DFT results

crystal; space group; method; highest polar LO phonon frequency [cm^-1]
zinc hexafluoroarsenate (Zn(AsF6)2); P-1; r2SCAN and r2SCAN+rVV10; 790
B1 Bi1 O4 Sr1; P21/c; DFT-r2SCAN; 1337
C14H8N2O6U; P-1; r2SCAN and r2SCAN+rVV10; 3207
magnesium mercury telluride MgHg3Te4; P-43m; r2SCAN and r2SCAN+rVV10; 256
cadmium uranium oxide Cd2UO5; C2/c; DFT-r2SCAN; 734
copper cobalt oxide CuCoO3; R-3; r2SCAN+U and HSE06; 622
silver magnesium fluoride Ag2Mg3F8; C2/m; DFT-r2SCAN; 575
Mn3CrO6; R-3; r2SCAN+U and HSE06; 712
iron orthosilicate (Fe2SiO4); R-3; r2SCAN+U and HSE06; 959
B2 Ca1 O8 Si2; P-1; DFT-r2SCAN; 1268
Ag2 Ge1 In2 S6; Cc; DFT-r2SCAN; 429
La1 Mn1 O6 Sb1; P312; r2SCAN+U and HSE06; 719